Calculated properties

1. Cr7Ir [P4/mmm]: SevenNet-0 (machine-learned potential) C44 23.96 GPa, ν_VRH 0.435, aggregate compressional wave velocity VP 5.344 km/s, polycrystalline transverse sound velocity 1.810 km/s, elastic Debye temperature θD 267.8 K
2. Au3SbS3 [R3c], hydrogen interstitial defect (H(i)): r²SCAN with HSE06 band edges unpaired-electron count n_unp at a net charge of +1 0.00, unpaired-electron count n_unp at a net charge of 0 1, unpaired-electron count n_unp at a net charge of -1 0.00
3. EuMo2Ge2N [P4/mmm]: r²SCAN electronic density of states at the Fermi level N(EF) 0.64 per eV per atom
4. Pt2AuB [R-3m]: r²SCAN volume-normalized absorption cross section of a small nanosphere in water (400–700 nm) 16 μm²/μm³, volume-normalized absorption cross section of a small nanosphere in water (700–1350 nm) 4.3 μm²/μm³
5. pyrochlore Lu2V2O7: the filling of voids (a learned potential's choice of filling) moles of Li atoms taken up per mole of host formula units 1
6. Eu(NH3)2Cl2 [C2/m]: r²SCAN+rVV10 hull distance 0.0 meV/atom, cohesive energy of the solid 3.64 eV/atom, ρ 2.59 g/cm3
7. Ba2NbMoN5 [Cmc2_1]: r²SCAN shifted to the HSE06 gap calculated absorption onset relative to the band gap 0.26 eV, photon energy hν at the 10 per micron onset of direct absorption 3.29 eV, absorption coefficient at 589 nm from direct transitions 0.00 per μm, η_max of an ideal 0.5 μm thick solar cell (direct transitions only) 7.4 %
8. cubic RbCdF3: r²SCAN (remark: has imaginary modes) min. phonon freq. (imag. as negative) -47 1/cm, high-frequency edge of the phonon DOS 507 1/cm, highest LO phonon frequency at Γ 476 1/cm
9. LiMgPaS4 [Imma]: r²SCAN principal component of the electric field gradient at the lithium site -0.071 ×10²¹ V/m², lithium electric field gradient (EFG) asymmetry parameter 0.06, modulus of the lithium nuclear quadrupole coupling e²Qq/h 0.069 MHz, highest ν_NQR(Li) 0.035 MHz, principal component of the electric field gradient at the magnesium site 0.62 ×10²¹ V/m², magnesium electric field gradient (EFG) asymmetry parameter 0.02
10. BaCeAuTeSe2 [Cmcm]: r²SCAN+rVV10 enthalpy of formation -1.6 eV/atom
11. YMg2Al2 [I4/mmm]: r²SCAN Y 4d projected DOS at the Fermi level (states/eV per Y atom) 0.75, Al 3p projected DOS at the Fermi level (states/eV per Al atom) 0.27
12. AmTaF7 [P2_1/m]: r²SCAN shifted to the HSE06 gap principal index of refraction at λ = 589 nm with vibration direction 29° from c 0.50, refractive index nb at 589 nm 0.76, refractive index n at 33° from [100] (λ = 589 nm) 0.89
13. Zn3InGaO6 [R3m], zinc-site aluminum (Al(Zn)), site at 0 0 0.12, multiplicity 3, Wyckoff letter a: r²SCAN with HSE06 band edges (remark: further charges may be stable) E(+1/0) - E_VBM 2.77 eV, E_CBM - E(+1/0) 0.03 eV
14. CdZrZn2 [P4/mmm], using the MgZrZn2 cell parameters: r²SCAN average nearest-neighbor distance 2.838 Å, mean Cd-site bond distance (CN = 12) 2.925 Å
15. pyrochlore Sc2Si2O7, -3% biaxial strain parallel to (111): r²SCAN+D3(BJ)-ATM lowest zone-centre optic mode frequency (negative when imaginary) -54.41 1/cm, average ε∞ 4.078, long-wavelength refractive index n∞ averaged over polarisation directions 2.019, ne − no 0.005 [experiment: unstrained Sc2Si2O7 (C2/m): refractive index = 1.785 (at 589 nm, middle principal value)]
16. ZrH on Si(111): r²SCAN interfacial energy -0.25 J/m2
17. LiAgPa2S6 [R3]: r²SCAN dNN(Li–S) 2.57 Å, dNN(Ag–S) 2.64 Å, dNN(Pa–S) 2.64 Å
18. KNa2NiO2 [P2_1/c]: r²SCAN C44 19.2 GPa, C55 10.3 GPa, C66 15.1 GPa, C15 1.7 GPa, C25 8.8 GPa, C35 -4.8 GPa
19. LaZrFe2Ge2C [Cm]: r²SCAN enthalpy of formation -0.4 eV/atom
20. KAuCdS2 [P2/c], ε_[100] = -0.5%, uniaxial: HSE atomic volume 27 A^3/atom
21. MgHgCd2S4 [I-42m], interstitial H, in the growth that favours it most: r²SCAN+rVV10 with HSE06 band edges (remark: further charges may be stable) E_form at the VBM (q = +1) -0.16 eV, E_form at the VBM (q = -1) 4.12 eV
22. AlVO4 [Cmcm]: r²SCAN phonon free energy Fph(50 K) 86 meV/atom, phonon free energy Fph(100 K) 85 meV/atom, phonon free energy Fph(200 K) 80 meV/atom, phonon free energy Fph(298 K) 69 meV/atom, phonon free energy Fph(600 K) 2 meV/atom, phonon free energy Fph(1000 K) -139 meV/atom
23. TaON (100) (P2_1/c) on HfO2 (010) (Pbca): r²SCAN+rVV10 with HSE06 band edges valence-band edge of TaON above that of HfO2 1.54 eV, conduction-band edge of TaON above that of HfO2 -1.39 eV
24. MnScSe3 [R-3]: r²SCAN principal component of the electric field gradient at the manganese site 0.08 ×10²¹ V/m², manganese electric field gradient (EFG) asymmetry parameter 0.00, modulus of the manganese nuclear quadrupole coupling e²Qq/h 0.666 MHz, highest ν_NQR(Mn) 0.200 MHz, principal component of the electric field gradient at the scandium site 0.10 ×10²¹ V/m², scandium electric field gradient (EFG) asymmetry parameter 0.00